We ran r²SCAN + spin-orbit coupling on antiperovskite Sc3AlC (Pm-3m) (remark: The undoped crystal's own electrons and holes change the coefficient by 10 μV/K or more up to 10²⁰ per cm³ at 300 K, up to 10²¹ at 600 K and up to 10²¹ at 900 K, and the second set's often at heavier doping and lower temperature too. Those values, of which some even have their sign reversed, hang on the overlap, and on giving electrons and holes the same relaxation time. r2SCAN can close a real gap. HSE06 gives these bands no gap) and found that its undoped conductivity over relaxation time (300 K) is 16 ×10¹⁸ per Ω m s, its undoped conductivity over relaxation time (600 K) is 19 ×10¹⁸ per Ω m s and its undoped conductivity over relaxation time (900 K) is 24 ×10¹⁸ per Ω m s.
When SrNiRhAs$_2$ (I-4m2) is calculated with r2SCAN, the electrons per atom (filled shells, Ni 3d) is 8.9, the band centre from the Fermi level (filled shells, Ni 3d) is -2.05 eV, the electrons per atom (filled shells, Rh 4d) is 8.4, the band centre from the Fermi level (filled shells, Rh 4d) is -3.15 eV, the electrons per atom (filled shells, As 4s) is 1.7 and the band centre from the Fermi level (filled shells, As 4s) is -11.86 eV.
When Sr2MnInTe5 (Cmc21) is calculated with r²SCAN+rVV10, the band centre from the Fermi level (filled shells, Te 5s) is -10.61 eV, the electrons per atom (filled shells, Te 5p) is 4.8 and the band centre from the Fermi level (filled shells, Te 5p) is -2.09 eV.
When Y$_8$C$_3$O (R-3m) is calculated with r²SCAN+rVV10, the electrons outside the atoms per formula unit is 2.21.
When Sc$_3$Ni$_7$Cu$_2$ (R-3m) is calculated with r2SCAN, the plasma frequency is 2.74 eV, the rms Fermi velocity is 2.36 ×10⁵ m/s, the resistivity times mean free path is 16.7 ×10⁻¹⁶ Ω m², the lowest plasma frequency is 2.51 eV, the highest plasma frequency is 2.85 eV and the resistivity times mean free path along best axis is 16.2 ×10⁻¹⁶ Ω m².
We ran PET-OMAD-S (machine-learned potential) on CaAuAs (P63mc) and found that its bulk modulus is 63 GPa.
We ran r²SCAN with HSE06 band edges on a $\mathrm{V_{In}}$ center in Rh2O3(II)-type In$_2$O$_3$ (remark: further charges may be stable) and found that its zero phonon line (electron capture at charge +2) is 1.44 eV, its relaxation energy (electron capture at charge +2) is 0.76 eV, its mean phonon energy (electron capture at charge +2) is 54 meV, its lower bound on the Huang Rhys factor (electron capture at charge +2) is 14.1, its classical barrier to nonradiative capture (electron capture at charge +2) is 0.15 eV and its emission peak if radiative (electron capture at charge +2) is 0.68 eV.
We ran r2SCAN on IrV$_2$S$_4$ (C2/m) and found that its largest spin moment within a sphere is 1.73 μB.
When CaRh$_2$Zn$_3$ (P6/mmm) is calculated with r2SCAN, the electrons per atom (filled shells, Rh 4d) is 8.9, the band centre from the Fermi level (filled shells, Rh 4d) is -1.96 eV, the electrons per atom (filled shells, Zn 3d) is 10 and the band centre from the Fermi level (filled shells, Zn 3d) is -7.15 eV.
When Co3Ni12Pt (P4/mmm) is calculated with r2SCAN, the net moment is 0.95 μB per atom.
When Sc$_2$Zn$_3$ (Cmcm) is calculated with r2SCAN, the elastic constant (C11) is 110 GPa, the elastic constant (C12) is 49.0 GPa, the elastic constant (C13) is 50.6 GPa, the elastic constant (C22) is 169 GPa, the elastic constant (C23) is 53.2 GPa and the elastic constant (C33) is 171 GPa.
When K$_3$CrO$_4$ (Fmm2) is calculated with r²SCAN+U, the volume is 17.2 Å³ per atom.
We ran r²SCAN+rVV10 on Rb$_4$Zr$_6$CCl$_{18}$(001) surface (C2/m) (top layer Rb$_2$Cl$_6$, then 3 Zr) and found that its tensile surface stress averaged over directions is 0.1 N/m.
We ran r²SCAN+rVV10 on BeIn$_2$Se$_4$(101) surface (I-42m) and found that its surface energy is 0.65 J/m².
We ran PBEsol on GaAl2PSb2 (P3m1) and found that its lowest optical phonon at the zone centre (negative if imaginary) is 43.75 cm⁻¹, its mean lattice thermal conductivity at 300 K is 16.23 W/(m K), its lattice thermal conductivity across the c axis at 300 K is 16.55 W/(m K), its lattice thermal conductivity along the c axis at 300 K is 15.60 W/(m K) and its mean lattice thermal conductivity at 300 K with a single isotope of each element is 16.49 W/(m K).
We ran HSE06 on FrH$_2$Cl$_3$ (C2/c) and found that its calculated band gap is 6.56 eV.